{"compound": "PuSbTe(0 0 1) surface", "space_group": "P4/nmm", "system": "outermost layer Te, subsurface Pu", "method": "r2SCAN+rVV10", "work function [eV]": 4.88}
{"compound": "TiCoSn(11-20) surface", "space_group": "P63/mmc", "system": "8.8 Å thick layer", "method": "DFT (r2SCAN)", "work function [eV]": 4.63}
{"compound": "Ta2Ru(1 0 1) surface", "space_group": "I4/mmm", "system": "outermost layer Ta, subsurface Ru", "method": "DFT (r2SCAN)", "work function [eV]": 3.43}
{"compound": "Mo2B(1 3 3) surface", "space_group": "Fddd", "method": "DFT (r2SCAN)", "work function [eV]": 4.24}
{"compound": "IrSnTe4(0 1 0) surface", "space_group": "C2/m", "system": "6.1 Å thick layer", "method": "DFT-PBEsol", "work function [eV]": 4.90}
{"compound": "Co3Al4(10-11) surface", "space_group": "R-3m", "system": "6.8 Å thick layer", "method": "DFT (r2SCAN)", "work function [eV]": 4.06}
{"compound": "Li2BaMg10(1 3 1) surface", "space_group": "Fmmm", "method": "DFT (r2SCAN)", "work function [eV]": 3.24}
{"compound": "YNiSi2(1 3 1) surface", "space_group": "Cmcm", "system": "without spin polarization", "method": "DFT (r2SCAN)", "work function [eV]": 4.04}
{"compound": "YCoAl2(0 1 0) surface", "space_group": "Cmcm", "system": "without spin polarization", "method": "DFT (r2SCAN)", "work function [eV]": 2.64}
{"compound": "Pt6Cu2Zn(0001) surface", "space_group": "P-31m", "method": "DFT (r2SCAN)", "work function [eV]": 5.52}
{"compound": "Fe7Zn(1 1 0) surface", "space_group": "I4/mmm", "system": "outermost layer Fe3Zn, subsurface 4 Fe", "method": "DFT (r2SCAN)", "work function [eV]": 3.77}
{"compound": "VSn2Se6", "space_group": "C2/m", "system": "sheet, 1 ML", "method": "rev-vdW-DF2", "work function [eV]": 5.74}
{"compound": "Ta2NbAl2", "system": "(100) film, about 14 Å thick (on the ordered crystal's own axes), with Zn for the outermost Al", "method": "optB88-vdW", "work function [eV]": 3.86}
{"compound": "Fe(0 0 1) surface", "space_group": "Fm-3m", "system": "6.8 Å thick layer", "method": "vdW-DF-C09", "work function [eV]": 4.69, "lab value": "Fe (bcc, Im-3m): work function 4.68 eV (single crystal, (001) face)"}
{"compound": "La3Co2Ga3", "space_group": "C2/m", "system": "(100) surface, ending in LaGa over Ga", "method": "DFT (r2SCAN)", "work function [eV]": 2.95}
{"compound": "CoGa2Al6(0 0 1) surface", "space_group": "Immm", "system": "12.4 Å thick layer", "method": "hybrid DFT (HSE06)", "remark": "doubtful: the k-mesh, or the interpolation on it, may be too coarse", "work function [eV]": 4.50}